When Pt₄Ni₃Co (P1, No. 1) is calculated with HSE06 (remark: another spin order may be lower), the total magnetic moment is 6.55 μB/formula unit.
We ran r2SCAN+rVV10 on La₃SiBr₃ (Pm-3m, No. 221) and found that its total spin moment per formula unit is 0.00 μB.
We ran r2SCAN on CrAsSe (Pca2₁, No. 29) and found that its magnetic moment per formula unit is 3.0 μB.
We ran r2SCAN+U on Cu₉P₈O₃₂ (P-1, No. 2) (remark: the magnetic order is undecided) and found that its magnetic moment is 3.00 μB per formula unit.